Simulation summary

r²SCAN with spin–orbit coupling predicts that AgInSe2 (space group Pna21) (remark: The undoped crystal's own electrons and holes change the coefficient by 10 μV/K or more up to 10¹⁸ per cm³ at 600 K and up to 10¹⁹ at 900 K, and the second set's often at heavier doping and lower temperature too. Those values, of which some even have their sign reversed, hang on the gap, and on giving electrons and holes the same relaxation time. r2SCAN usually makes a gap too narrow. HSE06 gives these bands a gap of 0.99 eV) has a thermopower S (undoped, T = 300 K) of -658 μV/K, a thermopower S (undoped, T = 600 K) of -347 μV/K and a thermopower S (undoped, T = 900 K) of -240 μV/K.